When Ca2Ir4InGe3 (space group P-4m2) (-2.4% uniaxial strain along [001]) is calculated with DFT-HSE06, the density of states within about 0.2 eV of the Fermi level is 0.329 states/eV per atom, the energy relative to the unstrained cell is 2.662 meV/atom and the uniaxial stress, positive in tension is -2.329 GPa.
We ran TM on SrAg (space group Pm-3m) and found that its density of states within about 0.2 eV of the Fermi level is 0.809 states/eV per atom and its mean Fermi velocity is 5.998 10⁵ m/s.
When a (101̄1) slab of Sn₅Pt₂ (space group No. 166) (11.7 Å film) is calculated with DFT-r2SCAN, the density of states within about 0.2 eV of the Fermi level is 0.404 states/eV per atom.
We ran LAK on SnCoMn₂ (space group No. 216) (at 15 GPa) and found that its density of states within about 0.2 eV of the Fermi level is 0.480 states/eV per atom, its mean Fermi velocity is 4.270 10⁵ m/s, its spin polarisation near the Fermi level is -38.83 % and its largest spin moment on one atom is 3.731 μB.
We ran DFT-PBEsol on Ga₂ZnZr (space group No. 123) (at 1.5 GPa) and found that its density of states within about 0.2 eV of the Fermi level is 0.235 states/eV per atom and its mean Fermi velocity is 9.270 10⁵ m/s.
When the (100) surface of Nb2Co2In (space group P4/mbm) (14.0 Å film) is calculated with vdW-DF, the density of states within about 0.2 eV of the Fermi level is 0.854 states/eV per atom.
We ran DFT-PBEsol on a (001) slab of Al₂IrLa (space group No. 63) (7.3 Å film) and found that its density of states within about 0.2 eV of the Fermi level is 0.695 states/eV per atom.
We ran DFT-HSE06 on La3Te2S (space group P-3m1) (at 6 GPa) and found that its density of states within about 0.2 eV of the Fermi level is 0.481 states/eV per atom.
We ran r²SCAN+D3(BJ) on Sb₅Se₄ (space group No. 87) and found that its density of states within about 0.2 eV of the Fermi level is 0.322 states/eV per atom.
We ran OFR2 on InCd₆Sb (space group No. 139) (remark: doubtful) and found that its density of states within about 0.2 eV of the Fermi level is 0.451 states/eV per atom.
When Al₄Cu₃Ru (space group No. 123) is calculated with rMS-RPBEl, the density of states within about 0.2 eV of the Fermi level is 0.256 states/eV per atom.
When Co₂MnGe (space group No. 225) (+1.5% biaxial strain in the (001) plane) is calculated with DFT-r2SCAN, the density of states within about 0.2 eV of the Fermi level is 0.338 states/eV per atom, the mean Fermi velocity is 5.178 10⁵ m/s, the spin polarisation near the Fermi level is 73.92 %, the largest spin moment on one atom is 3.268 μB, the orbital moment of the most magnetic element is 0.012 μB and the energy relative to the unstrained cell is 4.566 meV/atom. Measurements on unstrained Co2MnGe (L21, Fm-3m) find an ordered moment of 3.6 μB (for Mn).
We ran HSEsol on Sn₄Ni₃ (space group No. 12) (-2.4% uniaxial strain along [100]) (remark: doubtful: the average over energy may be far from the value at the Fermi level itself, and can even change the other way) and found that its density of states within about 0.2 eV of the Fermi level is 0.315 states/eV per atom.
We ran DFT-r2SCAN on Ge₃Sn₃C₂ (space group No. 160) and found that its density of states within about 0.2 eV of the Fermi level is 0.181 states/eV per atom.
When a (110) surface slab of AgAuScY (about 10 Å thick) is calculated with DFT-PBEsol, the density of states within about 0.2 eV of the Fermi level is 0.901 states/eV per atom.
We ran DFT-HSE06 on InAuNi₂ (space group No. 123) and found that its density of states within about 0.2 eV of the Fermi level is 0.174 states/eV per atom and its mean Fermi velocity is 6.995 10⁵ m/s.
We ran DFT-HSE06 on a (101̄0) surface slab of Bi₂La₃Se (about 12 Å thick (on the ordered crystal's own axes)) and found that its density of states within about 0.2 eV of the Fermi level is 0.498 states/eV per atom.
When ZnFe₈ (space group No. 139) is calculated with vdW-DF2, the density of states within about 0.2 eV of the Fermi level is 1.053 states/eV per atom, the spin polarisation near the Fermi level is -3.72 % and the largest spin moment on one atom is 2.220 μB.
When Zr₂SSeTe₂ (space group No. 156) (+0.8% uniaxial strain along [11-20]) is calculated with DFT (LDA), the density of states within about 0.2 eV of the Fermi level is 0.430 states/eV per atom.
We ran LAK on Si2CGe (space group C2/m) (remark: doubtful: a label or description may not fit the structure that was computed) and found that its density of states within about 0.2 eV of the Fermi level is 0.223 states/eV per atom.
We ran BEEF-vdW on Pd₃AuY₂ (space group No. 99) (+0.5% uniaxial strain along [100]) (remark: doubtful) and found that its density of states within about 0.2 eV of the Fermi level is 0.418 states/eV per atom.
We ran SOGGA on a (100) slab of ZnCuPt₂ (space group No. 139) (7.9 Å film) and found that its density of states within about 0.2 eV of the Fermi level is 0.471 states/eV per atom.
When a (100) slab of PdHf₂Ge₂ (space group No. 127) (13.1 Å film) is calculated with DFT-PBEsol, the density of states within about 0.2 eV of the Fermi level is 0.552 states/eV per atom.
We ran BEEF-vdW on Heusler GaCo₂Nb and found that its density of states within about 0.2 eV of the Fermi level is 0.264 states/eV per atom, its mean Fermi velocity is 3.619 10⁵ m/s, its spin polarisation near the Fermi level is 86.74 % and its largest spin moment on one atom is 1.017 μB.